formula, space group, experimental value, method, result
MnPt2Cu, P4/mmm, -, r²SCAN with spin–orbit coupling, MCA constant 1.20 MJ/m³; MAE 0.42 meV per magnetic atom
CoPt4Cu2, Cmmm, -, r²SCAN with spin–orbit coupling, MCA constant 2.00 MJ/m³; MAE 1.2 meV per magnetic atom; anisotropy field 15 T; magnetic hardness parameter √(K/(μ₀M_s²)) 4.68; theoretical (BH)_max 23 kJ/m³; spin contribution to the magnetization 0.34 T
ScHfCr4, F222, -, r²SCAN with spin–orbit coupling, MCA constant 2.33 MJ/m³; MAE 0.37 meV per magnetic atom
GaMn3, I4/mmm, "magnetic anisotropy constant = 1 MJ/m³ (D0_22, 298 K), saturation magnetisation = 0.23 T (D0_22, 298 K)", r²SCAN with spin–orbit coupling, MCA constant -1.21 MJ/m³; MAE -0.15 meV per magnetic atom; spin contribution to the magnetization 0.69 T
Ni12ZnGe3, P4/mmm, -, r²SCAN with spin–orbit coupling, MCA constant -0.074 MJ/m³; MAE -0.016 meV per magnetic atom; spin contribution to the magnetization 0.17 T
IrNi, Cm, -, r²SCAN with spin–orbit coupling, MCA constant 11.2 MJ/m³; MAE 1.1 meV per magnetic atom; anisotropy field 52 T; magnetic hardness parameter √(K/(μ₀M_s²)) 6.95; theoretical (BH)_max 58 kJ/m³; spin contribution to the magnetization 0.54 T
Cu2Pd8V, C2/m, -, r²SCAN with spin–orbit coupling, MCA constant 0.12 MJ/m³; spin contribution to the magnetization 0.07 T
InVSc2N, P4/mmm, -, r²SCAN with spin–orbit coupling, MCA constant -0.15 MJ/m³; MAE -0.074 meV per magnetic atom
Sr2Mn3Sb2O2, I4/mmm, -, r²SCAN with spin–orbit coupling, MCA constant 0.51 MJ/m³; MAE 0.19 meV per magnetic atom
VTiP2, P-3m1, -, r²SCAN with spin–orbit coupling, MCA constant 0.039 MJ/m³; MAE 0.015 meV per magnetic atom
YNi4Rh, Cmmm, -, r²SCAN with spin–orbit coupling, MCA constant 0.53 MJ/m³; MAE 0.055 meV per magnetic atom; anisotropy field 4.3 T; magnetic hardness parameter √(K/(μ₀M_s²)) 2.64; theoretical (BH)_max 19 kJ/m³; spin contribution to the magnetization 0.31 T
Mo3Mn2O8, P6_3mc, -, r²SCAN with spin–orbit coupling, MCA constant 0.14 MJ/m³; MAE 0.063 meV per magnetic atom
FeRh2Pt9, P4/mmm, -, r²SCAN with spin–orbit coupling, MCA constant 1.33 MJ/m³; MAE 1.5 meV per magnetic atom
Zr4CoZn, P4/mcc, -, r²SCAN with spin–orbit coupling, MCA constant -0.30 MJ/m³; MAE -0.22 meV per magnetic atom; spin contribution to the magnetization 0.05 T
Ni10ScLa, Pmmm, -, r²SCAN with spin–orbit coupling, MCA constant 0.25 MJ/m³; anisotropy field 2.3 T; magnetic hardness parameter √(K/(μ₀M_s²)) 2.10; theoretical (BH)_max 14 kJ/m³; spin contribution to the magnetization 0.27 T
AlFeLa2, Cm, -, r²SCAN with spin–orbit coupling, MCA constant 0.46 MJ/m³; MAE 0.32 meV per magnetic atom; spin contribution to the magnetization 0.14 T
AgMnSnS4, Imma, -, r²SCAN with spin–orbit coupling, MCA constant 0.49 MJ/m³; MAE 0.45 meV per magnetic atom
Zn7Co5Mg, Imm2, -, r²SCAN with spin–orbit coupling, MCA constant 1.21 MJ/m³; MAE 0.26 meV per magnetic atom; anisotropy field 6.3 T; magnetic hardness parameter √(K/(μ₀M_s²)) 2.57; theoretical (BH)_max 46 kJ/m³; spin contribution to the magnetization 0.48 T
MnMoB2, Amm2, -, r²SCAN with spin–orbit coupling, MCA constant 0.72 MJ/m³
RhNi3, C2/m, -, r²SCAN with spin–orbit coupling, MCA constant 0.48 MJ/m³; MAE 0.035 meV per magnetic atom; anisotropy field 1.5 T; magnetic hardness parameter √(K/(μ₀M_s²)) 0.97; theoretical (BH)_max 128 kJ/m³; spin contribution to the magnetization 0.80 T
MnC2O4·2H2O, C2/c, -, r²SCAN with spin–orbit coupling, MCA constant 0.020 MJ/m³
Ca2FeRuB2, P-4m2, -, r²SCAN with spin–orbit coupling, MCA constant 0.68 MJ/m³; MAE 0.47 meV per magnetic atom; anisotropy field 8.2 T; magnetic hardness parameter √(K/(μ₀M_s²)) 4.47; spin contribution to the magnetization 0.21 T
CrCs2As2, Ibam, -, r²SCAN with spin–orbit coupling, MCA constant 0.11 MJ/m³; MAE 0.12 meV per magnetic atom; spin contribution to the magnetization 0.13 T
RhRuCoV, Pmmm, -, r²SCAN with spin–orbit coupling, MCA constant 0.33 MJ/m³; MAE 0.10 meV per magnetic atom